tetragonal TiMoN in P4/mmm / HISS / computed band-gap energy: 0.00 eV
Co2GaGe in Fm-3m, +3% biaxial strain in the (001) plane / HSE06 / computed band-gap energy: 0.00 eV